[r2SCAN+rVV10] FrEuPS₄ (P2₁/m, No. 11): phosphorus electric field gradient (Vzz) = 0.85 ×10²¹ V/m², EFG asymmetry parameter η at the P site = 0.98
[r2SCAN+rVV10] ScAgBi2 (P4/nmm): density of states at the Fermi energy including spin-orbit interaction = 0.25 per eV per atom